DFT results

Within r2SCAN, wurtzite-stannite Cu2CdSiS4 is found to have a Fröhlich α for holes of 0.86 and an electron Fröhlich coupling constant of 0.41.
zircon-type YVO4 was studied in r2SCAN, where its Fröhlich α for holes equals 5.5 and its electron Fröhlich coupling constant equals 2.6.
Within r2SCAN, Sr2BN2F [Pnma] is found to have a Fröhlich α for holes of 3.9 and an electron Fröhlich coupling constant of 2.2.
Within r2SCAN, Ag2InAlTe4 [I-4] is found to have a Fröhlich α for holes of 0.39 and an electron Fröhlich coupling constant of 0.20.